Simulation summary

We ran rVV10 on Br6 Ga2 Pb1 (R3, rhombohedral) and found that its K0 is 13 GPa.